According to r2SCAN+rVV10, HfNbTe4 (space group C2/m) has a net magnetic moment of 0.51 μB per formula unit.
At the r2SCAN+rVV10 level, NiCl2 (space group Fd-3m) shows a net magnetic moment of 2.00 μB per formula unit.
According to r2SCAN+rVV10, alpha-trimagnesium dibismuthide has a net magnetic moment of 0.00 μB per formula unit.
At the r2SCAN+rVV10 level, trigonal CaMg2Mn6P6 (space group P-3m1) shows a net magnetic moment of 0.00 μB per formula unit.
According to r2SCAN meta-GGA, monoclinic Cr5Se8 (space group C2/m) has a net magnetic moment of 14.04 μB per formula unit.
According to r2SCAN+U, orthorhombic FePdF4 (space group Cmmm) has a net magnetic moment of 0.00 μB per formula unit.
At the DFT-LDA level, tetragonal Ba2CuFeO3S (space group P4/nmm) (remark: another spin order may be lower) shows a net magnetic moment of 4.47 μB per formula unit.
According to r2SCAN meta-GGA, monoclinic Mn3PdB4 (space group Pm) has a net magnetic moment of 0.00 μB per formula unit.
At the r2SCAN meta-GGA level, Li3Al2VO6 (space group C2/m) shows a net magnetic moment of 0.00 μB per formula unit.
According to r2SCAN meta-GGA, BaPtSn3 (space group I4mm) has a net magnetic moment of 0.00 μB per formula unit.
According to r2SCAN+rVV10, AgTi2Te4 (space group P2/m) has a net magnetic moment of 0.00 μB per formula unit.
According to r2SCAN meta-GGA, A-type terbium sesquioxide (remark: 4f moments left out) has a net magnetic moment of 0.00 μB per formula unit.
At the r2SCAN+rVV10 level, monoclinic AlSiS3 (space group C2/m) shows a net magnetic moment of 0.00 μB per formula unit.
According to r2SCAN+rVV10, L12 Ni3Fe (space group Pm-3m) has a net magnetic moment of 5.27 μB per formula unit.
According to r2SCAN meta-GGA, CaRhMnSi2 (space group I-4m2) has a net magnetic moment of 2.76 μB per formula unit.
At the r2SCAN+rVV10 level, tetragonal CsAl(CN2)2 (space group I-42d) shows a net magnetic moment of 0.00 μB per formula unit.
At the DFT (PBE) level, orthorhombic ReCo (space group Pmma) shows a net magnetic moment of 0.00 μB per formula unit.
At the r2SCAN+rVV10 level, orthorhombic ThHf2N4 (space group Pnma) shows a net magnetic moment of 0.00 μB per formula unit.
According to r2SCAN+rVV10, tetragonal Mg23Zn8FeTe32 (space group P-42m) (remark: the magnetic order is undecided) has a net magnetic moment of 4.00 μB per formula unit.
At the r2SCAN meta-GGA level, cubic AgAu7 (space group Fm-3m) shows a net magnetic moment of 0.00 μB per formula unit.
At the PW91 level, orthorhombic Fe2CoNi (space group Pmmm) shows a net magnetic moment of 7.3 μB per formula unit.
At the r2SCAN meta-GGA level, LaMgGe (space group P4/nmm) shows a net magnetic moment of 0.83 μB per formula unit.
At the HSEsol level, orthorhombic LaGaTe2 (space group Cmcm) shows a net magnetic moment of 0.00 μB per formula unit.
At the r2SCAN meta-GGA level, orthorhombic V12AuGa3 (space group Pmmm) shows a net magnetic moment of 0.00 μB per formula unit.